{"formula": "orthorhombic silver aluminum oxide", "case": "Si_Al, in equilibrium with the host's decomposition products", "xc": "r2SCAN with HSE06 band edges", "remark": "further charges may be stable", "formation energy in the +1 charge state with the Fermi level at the valence band maximum [eV]": -1.21}
{"formula": "monoclinic ReO2", "sg": "P21/c", "xc": "HSE06 hybrid DFT", "calculated energy band gap [eV]": 1.24}
{"formula": "GaS", "sg": "C2/m", "case": "sheet, 3 layers", "xc": "r2SCAN+D3(BJ)", "cleavage energy Ecl [J/m2]": 0.30}
{"formula": "Al9Ni3Zr2", "sg": "C2/c, No. 15", "xc": "r2SCAN meta-GGA", "Zr 4d orbital occupancy per atom": 3.4, "barycentre of the filled part of the Zr 4d band referenced to the Fermi energy [eV]": -2.48, "Ni 3d orbital occupancy per atom": 8.9, "barycentre of the filled part of the Ni 3d band referenced to the Fermi energy [eV]": -2.99, "Al 3p orbital occupancy per atom": 2.2, "barycentre of the filled part of the Al 3p band referenced to the Fermi energy [eV]": -4.33}
{"formula": "C7H3AgN2O6", "sg": "P2_1/c, No. 14", "xc": "r2SCAN+rVV10", "conduction-band effective mass along a [mₑ]": 1.5, "effective electron mass in the b direction [mₑ]": 4.8, "electron effective mass perpendicular to the ab plane [mₑ]": 5.5}
{"formula": "ordered Ta0.5Nb0.5C(10-14) slab", "sg": "R-3m, No. 166", "xc": "r2SCAN meta-GGA", "surface formation energy [J/m2]": 1.62}
{"formula": "Si0.68La0.21Al0.11OxNy glass (N/(N+O) = 0.33)", "xc": "r2SCAN meta-GGA", "remark": "a learned potential made the glass", "energy of formation [eV per atom]": -2.437}
{"formula": "B2 PtZr", "xc": "r2SCAN meta-GGA", "elastic modulus c11 [GPa]": 188, "elastic modulus c12 [GPa]": 173, "elastic modulus c44 [GPa]": 31.1}